First-principles data

Q: What does DFT-r2SCAN give for Y3NiIn5 (P-62m)?
A: The E_above_hull is 0.0 meV per atom, the atomization energy per atom is 3.83 eV atom⁻¹, the density of states at the Fermi energy is 0.29 per eV per atom, the bare electronic specific heat coefficient γ is 6.03 mJ/(mol K²) and the theoretical density is 7.07 g/cc.

Task: estimate the DFT-r2SCAN result for C14 Laves phase KAu2 (P63/mmc).
Answer: E_above_hull 0.0 meV per atom, atomization energy per atom 2.90 eV atom⁻¹, density of states at the Fermi energy 0.22 per eV per atom, bare electronic specific heat coefficient γ 1.56 mJ/(mol K²), theoretical density 10.53 g/cc and heat of formation with spin-orbit effects included -0.321 eV atom⁻¹

Q: What does DFT-r2SCAN give for Mn2 Se4 W1 (P1)?
A: The E_above_hull is 258 meV per atom, the atomization energy per atom is 4.05 eV atom⁻¹, the density of states at the Fermi energy is 0.25 per eV per atom, the bare electronic specific heat coefficient γ is 4.13 mJ/(mol K²), the theoretical density is 6.59 g/cc and the heat of formation with spin-orbit effects included is -0.534 eV atom⁻¹.

Q: What does DFT-r2SCAN give for Bi1 Cu2 S3 (Fdd2)?
A: The E_above_hull is 62 meV per atom, the atomization energy per atom is 3.43 eV atom⁻¹, the density of states at the Fermi energy is 0.66 per eV per atom, the bare electronic specific heat coefficient γ is 9.30 mJ/(mol K²), the theoretical density is 5.74 g/cc and the heat of formation with spin-orbit effects included is -0.235 eV atom⁻¹.

Q: What does DFT-r2SCAN give for Au1 Cu2 Y5 (I4/mcm)?
A: The E_above_hull is 48 meV per atom, the atomization energy per atom is 4.32 eV atom⁻¹, the density of states at the Fermi energy is 1.05 per eV per atom, the bare electronic specific heat coefficient γ is 19.76 mJ/(mol K²), the theoretical density is 6.47 g/cc and the heat of formation with spin-orbit effects included is -0.354 eV atom⁻¹.

Q: What does DFT-r2SCAN give for Hf3 N8 Sc1 Zr3 (R3̄m)?
A: The E_above_hull is 41 meV per atom, the atomization energy per atom is 7.15 eV atom⁻¹, the density of states at the Fermi energy is 0.13 per eV per atom, the bare electronic specific heat coefficient γ is 4.5 mJ/(mol K²), the theoretical density is 8.73 g/cc and the heat of formation with spin-orbit effects included is -1.913 eV atom⁻¹.

Task: estimate the DFT-r2SCAN result for In2 La1 Mg3 (C2/m).
Answer: E_above_hull 27 meV per atom, atomization energy per atom 2.67 eV atom⁻¹, density of states at the Fermi energy 0.38 per eV per atom, bare electronic specific heat coefficient γ 5.40 mJ/(mol K²) and theoretical density 4.77 g/cc

Task: estimate the DFT-r2SCAN result for Co1 Sn1 Zn1 (Cmcm).
Answer: E_above_hull 88 meV per atom, atomization energy per atom 3.10 eV atom⁻¹, density of states at the Fermi energy 0.22 per eV per atom, bare electronic specific heat coefficient γ 1.53 mJ/(mol K²), theoretical density 8.79 g/cc and heat of formation with spin-orbit effects included 0.051 eV atom⁻¹

Task: estimate the DFT-r2SCAN result for Nb5Mo4Ir (P4/mmm).
Answer: E_above_hull 57 meV per atom, atomization energy per atom 6.39 eV atom⁻¹, density of states at the Fermi energy 0.54 per eV per atom, bare electronic specific heat coefficient γ 12.7 mJ/(mol K²), theoretical density 10.4 g/cc and heat of formation with spin-orbit effects included -0.208 eV atom⁻¹

Task: estimate the DFT-r2SCAN result for Ag1 Au1 Cu1 Zn1 (F4̄3m).
Answer: E_above_hull 40 meV per atom, atomization energy per atom 3.00 eV atom⁻¹, density of states at the Fermi energy 0.27 per eV per atom, bare electronic specific heat coefficient γ 2.52 mJ/(mol K²), theoretical density 12.07 g/cc and heat of formation with spin-orbit effects included -0.094 eV atom⁻¹

Q: What does DFT-r2SCAN give for Ga1 Sn3 Y4 (Pmm2)?
A: The E_above_hull is 24 meV per atom, the atomization energy per atom is 4.47 eV atom⁻¹, the density of states at the Fermi energy is 0.56 per eV per atom, the bare electronic specific heat coefficient γ is 10.56 mJ/(mol K²), the theoretical density is 6.08 g/cc and the heat of formation with spin-orbit effects included is -0.836 eV atom⁻¹.

Q: What does DFT-r2SCAN give for Al2 C3 Nb5 (R3̄m)?
A: The E_above_hull is 1 meV per atom, the atomization energy per atom is 6.84 eV atom⁻¹, the density of states at the Fermi energy is 0.29 per eV per atom, the bare electronic specific heat coefficient γ is 6.9 mJ/(mol K²) and the theoretical density is 6.63 g/cc.

Q: What does DFT-r2SCAN give for Ba2 Cu1 Ga6 Rh1 (R3̄m)?
A: The E_above_hull is 66 meV per atom, the atomization energy per atom is 3.52 eV atom⁻¹, the density of states at the Fermi energy is 0.41 per eV per atom, the bare electronic specific heat coefficient γ is 9.8 mJ/(mol K²) and the theoretical density is 6.49 g/cc.

Q: What does DFT-r2SCAN give for Mg1 Sc1 Zn3 (Cmcm)?
A: The E_above_hull is 25 meV per atom, the atomization energy per atom is 2.32 eV atom⁻¹, the density of states at the Fermi energy is 0.47 per eV per atom, the bare electronic specific heat coefficient γ is 5.50 mJ/(mol K²) and the theoretical density is 5.08 g/cc.

Task: estimate the DFT-r2SCAN result for Al1 Cu1 Ru1 Sc1 (Pmmm).
Answer: E_above_hull 60 meV per atom, atomization energy per atom 4.96 eV atom⁻¹, density of states at the Fermi energy 0.48 per eV per atom, bare electronic specific heat coefficient γ 4.52 mJ/(mol K²) and theoretical density 6.67 g/cc

Task: estimate the DFT-r2SCAN result for Ba2 Ca1 Pt9 (R3̄m).
Answer: E_above_hull 61 meV per atom, atomization energy per atom 5.47 eV atom⁻¹, density of states at the Fermi energy 0.61 per eV per atom, bare electronic specific heat coefficient γ 17.4 mJ/(mol K²), theoretical density 14.5 g/cc and heat of formation with spin-orbit effects included -0.662 eV atom⁻¹

Q: What does r2SCAN+rVV10 give for Ba4 La1 Se5 (I4/mmm)?
A: The E_above_hull is 41 meV per atom, the atomization energy per atom is 4.99 eV atom⁻¹, the density of states at the Fermi energy is 0.24 per eV per atom, the bare electronic specific heat coefficient γ is 5.6 mJ/(mol K²) and the theoretical density is 5.27 g/cc.

Q: What does DFT-r2SCAN give for IrPdGe2 (Pmc21)?
A: The E_above_hull is 0.0 meV per atom, the atomization energy per atom is 5.16 eV atom⁻¹, the density of states at the Fermi energy is 0.16 per eV per atom, the bare electronic specific heat coefficient γ is 1.48 mJ/(mol K²), the theoretical density is 11.63 g/cc and the heat of formation with spin-orbit effects included is -0.401 eV atom⁻¹.

Q: What does r2SCAN+rVV10 give for Bi1 In4 Te2 (I4₁/amd)?
A: The E_above_hull is 124 meV per atom, the atomization energy per atom is 2.73 eV atom⁻¹, the density of states at the Fermi energy is 0.43 per eV per atom, the bare electronic specific heat coefficient γ is 7.14 mJ/(mol K²), the theoretical density is 6.77 g/cc and the heat of formation with spin-orbit effects included is -0.135 eV atom⁻¹.

Q: What does DFT-r2SCAN give for Ni2 Rh1 (Immm)?
A: The E_above_hull is 6 meV per atom, the atomization energy per atom is 4.91 eV atom⁻¹, the density of states at the Fermi energy is 0.75 per eV per atom, the bare electronic specific heat coefficient γ is 5.28 mJ/(mol K²) and the theoretical density is 10.31 g/cc.

Task: estimate the DFT-r2SCAN result for Ba3Cu2Zn4 (P-6m2).
Answer: E_above_hull 52 meV per atom, atomization energy per atom 2.33 eV atom⁻¹, density of states at the Fermi energy 0.55 per eV per atom, bare electronic specific heat coefficient γ 11.61 mJ/(mol K²) and theoretical density 5.47 g/cc

Q: What does DFT-r2SCAN give for Ti3Nb3Sb2 (Pmm2)?
A: The E_above_hull is 23 meV per atom, the atomization energy per atom is 5.19 eV atom⁻¹, the density of states at the Fermi energy is 1.16 per eV per atom, the bare electronic specific heat coefficient γ is 21.84 mJ/(mol K²), the theoretical density is 7.66 g/cc and the heat of formation with spin-orbit effects included is -0.379 eV atom⁻¹.

Q: What does DFT-r2SCAN give for Cr3 Fe1 Zr2 (Amm2)?
A: The E_above_hull is 129 meV per atom, the atomization energy per atom is 4.34 eV atom⁻¹, the density of states at the Fermi energy is 0.88 per eV per atom, the bare electronic specific heat coefficient γ is 12.42 mJ/(mol K²) and the theoretical density is 6.76 g/cc.

Task: estimate the DFT-r2SCAN result for Ga4 La1 Zn1 (P6/mmm).
Answer: E_above_hull 92 meV per atom, atomization energy per atom 3.19 eV atom⁻¹, density of states at the Fermi energy 0.32 per eV per atom, bare electronic specific heat coefficient γ 4.56 mJ/(mol K²) and theoretical density 6.80 g/cc

Task: estimate the DFT-r2SCAN result for Ti6FeZn5 (Immm).
Answer: E_above_hull 42 meV per atom, atomization energy per atom 3.56 eV atom⁻¹, density of states at the Fermi energy 0.55 per eV per atom, bare electronic specific heat coefficient γ 15.5 mJ/(mol K²) and theoretical density 6.16 g/cc

Task: estimate the DFT-r2SCAN result for Bi1 Nb1 Pd1 (I4/mmm).
Answer: E_above_hull 33 meV per atom, atomization energy per atom 4.48 eV atom⁻¹, density of states at the Fermi energy 0.78 per eV per atom, bare electronic specific heat coefficient γ 5.49 mJ/(mol K²), theoretical density 11.11 g/cc and heat of formation with spin-orbit effects included -0.159 eV atom⁻¹

Task: estimate the DFT-r2SCAN result for As4 Ni4 Ti2 Zr1 (Pm).
Answer: E_above_hull 29 meV per atom, atomization energy per atom 4.88 eV atom⁻¹, density of states at the Fermi energy 0.23 per eV per atom, bare electronic specific heat coefficient γ 6.1 mJ/(mol K²) and theoretical density 7.21 g/cc

Task: estimate the DFT-r2SCAN result for Eu1 N1 Rh1 Si1 (P4/nmm).
Answer: E_above_hull 0.0 meV per atom, atomization energy per atom 5.53 eV atom⁻¹, density of states at the Fermi energy 0.65 per eV per atom, bare electronic specific heat coefficient γ 6.12 mJ/(mol K²) and theoretical density 7.71 g/cc

Q: What does r2SCAN+rVV10 give for As1 Ba1 Ga1 (C2/m)?
A: The E_above_hull is 55 meV per atom, the atomization energy per atom is 3.72 eV atom⁻¹, the density of states at the Fermi energy is 0.16 per eV per atom, the bare electronic specific heat coefficient γ is 1.17 mJ/(mol K²) and the theoretical density is 5.52 g/cc.

Q: What does DFT-r2SCAN give for Ca2Pd3Pt (R-3m)?
A: The E_above_hull is 0.0 meV per atom, the atomization energy per atom is 4.49 eV atom⁻¹, the density of states at the Fermi energy is 0.58 per eV per atom, the bare electronic specific heat coefficient γ is 8.28 mJ/(mol K²), the theoretical density is 8.78 g/cc and the heat of formation with spin-orbit effects included is -0.786 eV atom⁻¹.

Task: estimate the DFT-r2SCAN result for Zr12CuIn3 (P4/mmm).
Answer: E_above_hull 44 meV per atom, atomization energy per atom 5.16 eV atom⁻¹, density of states at the Fermi energy 0.95 per eV per atom, bare electronic specific heat coefficient γ 36.0 mJ/(mol K²) and theoretical density 7.19 g/cc

Q: What does DFT-r2SCAN give for Pu2Zn17 (R-3m)?
A: The E_above_hull is 0.0 meV per atom, the atomization energy per atom is 1.88 eV atom⁻¹, the density of states at the Fermi energy is 0.39 per eV per atom, the bare electronic specific heat coefficient γ is 17.5 mJ/(mol K²), the theoretical density is 8.90 g/cc and the heat of formation with spin-orbit effects included is -0.219 eV atom⁻¹.